r2SCAN+D3(BJ) run on Cu₂VS₄ (P4̄2m) finished: unit-cell volume = 141.7 Å³, number of atoms in the cell = 7
r2SCAN meta-GGA run on BaMg₃ (Cmcm) finished: unit cell volume = 521.0 Å³, number of formula units Z = 4
AM05 run on WV₃C₄ (P6̄m2) finished: unit cell volume = 74.72 Å³, number of formula units Z = 1, volume per atom = 9.340 Å³
HSE06 hybrid DFT run on MnZnSn2O6 (R3) finished: conventional cell volume (hexagonal axes) = 352.0 Å³, number of formula units Z = 3
optB86b-vdW run on BaCu₂Se₂ (I4/mmm) finished: unit cell volume (Z = 2) = 212.2 Å³, volume per atom = 21.22 Å³
r2SCAN meta-GGA run on Ca₂NiO₃F (P4/nmm) finished: unit-cell volume (Z = 2) = 165.7 Å³, volume per atom = 11.83 Å³
r2SCAN+rVV10 run on C8H2Cl2O4Zn (P21/c) finished: cell volume = 867.7 Å³, number of formula units Z = 4
r2SCAN meta-GGA run on monoclinic Gd₂Mo₃O₁₂ finished: volume of the conventional unit cell = 935.0 Å³, number of atoms in the cell = 68
HSE06 hybrid DFT run on Cs₄TeHI (I4mm) finished: unit cell volume (Z = 2) = 679.2 Å³
PET-OMat-S (machine-learned potential) run on MoWRu₄Co₂ (P6̄m2) finished: unit-cell volume (8 atoms) = 109.6 Å³, volume per atom = 13.70 Å³
PET-MAD-S 1.6 (machine-learned potential) run on Cs₂Sc₂Bi₂S (I4/mmm) finished: unit cell volume = 498.0 Å³, number of formula units Z = 2, volume per atom = 35.57 Å³
PET-OMAD-S (machine-learned potential) run on Hf3TiP4 (P3m1) finished: volume of the unit cell (8 atoms) = 135.3 Å³
r2SCANh run on Sr₂₄MoSi₇O₈ (Pm) finished: unit-cell volume (Z = 1) = 1047 Å³
r2SCAN meta-GGA run on Li2Nb2Se3S (P3m1) finished: unit cell volume = 141.4 Å³, number of atoms in the cell = 8
r2SCAN meta-GGA run on Ho₂Zn₁₇ (R3̄m) finished: unit cell volume (hexagonal axes, Z = 3) = 873.2 Å³, volume per atom = 15.32 Å³
DFT (PBEsol) run on MgCd₃Cu₆Si₂ (P3m1) finished: volume of the unit cell (12 atoms) = 169.8 Å³
MACE-MPA-0 (machine-learned potential) run on Ga3NPSb (Cm) finished: unit cell volume = 236.0 Å³, number of atoms in the cell = 12
DFT (PBE) run on HfMoN2 (P-6m2) finished: unit-cell volume (Z = 1) = 43.48 Å³
r2SCANh run on Hg₁₆Cd₁₆O₃₁S (Cm) finished: unit-cell volume = 2080 Å³, number of atoms in the cell = 128, volume per atom = 16.25 Å³
MACE-MPA-0 (machine-learned potential) run on wurtzite MgSe finished: volume of the unit cell (4 atoms) = 108.5 Å³
DFT (PBEsol) run on Sc₂GaN₃ (P3m1) finished: unit cell volume (12 atoms) = 158.4 Å³, volume per atom = 13.20 Å³
r2SCAN+rVV10 run on LaAsSe (I4/mmm) finished: unit cell volume = 301.7 Å³, number of atoms in the cell = 12
PET-MAD-S 1.6 (machine-learned potential) run on YLu₂Sc₃Pd₆ (Immm) finished: cell volume (Z = 2) = 460.3 Å³
SevenNet-l3i5 (machine-learned potential) run on K₂TaNbO₆ (P4/mmm) finished: cell volume V = 132.2 Å³, number of formula units Z = 1, volume per atom = 13.22 Å³
r2SCAN+U run on LaBi₃Fe₄O₁₂ (Pm) finished: unit cell volume (20 atoms) = 241.8 Å³, volume per atom = 12.09 Å³
MACE-MPA-0 (machine-learned potential) run on PdGeAs (F4̄3m) finished: conventional cell volume (Z = 4) = 226.7 Å³
r2SCAN+D3(BJ) run on Se₂I (C2/m) finished: conventional cell volume = 375.7 Å³, number of formula units Z = 4, volume per atom = 31.31 Å³
PET-MAD-S 1.6 (machine-learned potential) run on ZrTa₅Al₃C₃ (Cm) finished: volume of the unit cell = 353.5 Å³, number of formula units Z = 2
r2SCAN meta-GGA run on Ti4MoPd3 (P4/mmm) finished: cell volume V = 125.1 Å³, number of atoms in the cell = 8
DFT (PBEsol) run on ScBiO3 (R3c) finished: unit cell volume (hexagonal axes) = 405.3 Å³, number of formula units Z = 6
r2SCAN+U run on MnP₃O₉ (P2₁2₁2₁) finished: conventional cell volume = 612.0 Å³, number of formula units Z = 4
DFT-LDA run on GeSe (F-43m) finished: unit cell volume (8 atoms) = 232.7 Å³